Experimentally, AgAsSe2 (phase not stated) has a formation enthalpy of -0.141 eV/atom (298 K, EMF). We ran r²SCAN on AgAsSe2 [P21/c] and found that its formation energy is -0.13 eV/atom.